Computed values

Sr2(CN2)Cl2 in C2/m
functional: r2SCAN
isochoric heat capacity (50 K): 40.6 J/(mol K)
isochoric heat capacity (100 K): 89.6 J/(mol K)
isochoric heat capacity (200 K): 126.7 J/(mol K)
isochoric heat capacity (298 K): 140.7 J/(mol K)
isochoric heat capacity (600 K): 158.2 J/(mol K)
isochoric heat capacity (1000 K): 166.6 J/(mol K)

BaCrNiAs2 in I-4m2, at 4 GPa
functional: PBEsol+DMFT
electronic heat capacity coefficient γ: 34.030 mJ/(mol K²)

Ta5Mo in Cmmm
functional: PBEsol+DMFT
electronic heat capacity coefficient γ: 16.464 mJ/(mol K²)

Na4Pu3HfTe8 in R-3m, No. 166
functional: r2SCAN+rVV10
energy above hull: 6 meV/atom
cohesive energy: 3.92 eV/atom
states at Fermi level: 0.53 per eV per atom
unenhanced Sommerfeld coefficient: 20.0 mJ/(mol K²)
density: 6.68 g/cm³
formation energy with spin-orbit coupling: -1.243 eV/atom